DFT results

At the r2SCAN+rVV10, for its lowest face level, Zr<sub>2</sub>Sc<sub>2</sub>KC<sub>3</sub>Cl<sub>2</sub> (R-3m) shows a work function of 2.84 eV.